We ran HSE06+D3(BJ) on triclinic VNIBr3 (P-1, no. 2) and found that its calculated direct band gap is 2.126 eV and its harmonic mean of the directional hole effective masses is 1.281 mₑ.